Computed values

compound; space group; method; unit cell volume (hexagonal axes) [Å³]; number of atoms in the cell; volume per atom [Å³]
Ga4NP3; R3m; GFN1-xTB (tight binding); 487.2; 24; 20.30